MgTiF6 (space group Fm-3m) | DFT-r2SCAN | rigidity modulus 44.4 GPa | Young's modulus (Y) 114 GPa | Poisson ratio 0.28 | ρ 2.72 g/cc | inverse volume compressibility 85.8 GPa | universal anisotropy 2.4
aluminum monoxycarbide (Al2CO) (space group P-4m2, tetragonal) | DFT-r2SCAN | rigidity modulus 104 GPa | Young's modulus (Y) 257 GPa | Poisson ratio 0.24 | ρ 3.07 g/cc | inverse volume compressibility 159 GPa | universal anisotropy 1.3; vs observed: Al2CO (wurtzite, P63mc): density 3.09 g/cm³ (X-ray density)
Ca3Mg7Ga4 (space group C2/m) | DFT-r2SCAN | rigidity modulus 27.1 GPa | Young's modulus (Y) 67.2 GPa | Poisson ratio 0.24 | ρ 2.90 g/cc | inverse volume compressibility 42.4 GPa | universal anisotropy 0.98
RhPt9Ga2 (space group P4/mmm, tetragonal) | DFT-r2SCAN | rigidity modulus 66.3 GPa | Young's modulus (Y) 183 GPa | Poisson ratio 0.38 | ρ 18.5 g/cc | inverse volume compressibility 246 GPa | universal anisotropy 0.22